DFT results

amorphous Ge31As8Sb23Te38 (at.%)
functional: r2SCAN+rVV10
remark: a learned potential made the glass
density: 5.633 g/cm³
Young's modulus: 28.915 GPa
mean coordination: 2.993
mean bond length: 2.711 Å
formation energy: 0.074 eV/atom

D024 ZrPt3 (space group P63/mmc)
functional: DFT (r2SCAN)
density: 17.25 g/cm³
energy above competing phases: -140 meV/atom
cohesive energy: 6.80 eV/atom
states at Fermi level: 0.11 per eV per atom

amorphous Hf39La26Al24Ta11 oxide
functional: r2SCAN+rVV10
remark: a learned potential made the glass
density: 7.21 g/cm³

In24Sn5 (space group #217)
functional: DFT (r2SCAN)
density: 7.12 g/cm³

AgGa2AsSe2 (space group #119)
functional: DFT (r2SCAN)
density: 5.49 g/cm³
energy above competing phases: 23 meV/atom
cohesive energy: 3.23 eV/atom

monoclinic yttrium sesquioxide (space group #12), non-spin-polarized
functional: DFT (r2SCAN)
density: 5.45 g/cm³
cohesive energy: 7.19 eV/atom
experiment: Y2O3 (Ia-3): cohesive energy = 7.257 eV per atom (heats of formation); Y2O3 (monoclinic, C2/m): density = 5.43 g/cm³

Ti3SiC (space group Pm-3m)
functional: DFT (r2SCAN)
density: 4.38 g/cm³
cohesive energy: 5.90 eV/atom
states at Fermi level: 0.868 per eV per atom

Y3VO6 (space group Ia-3)
functional: r2SCAN+U
density: 5.00 g/cm³
energy above competing phases: 96 meV/atom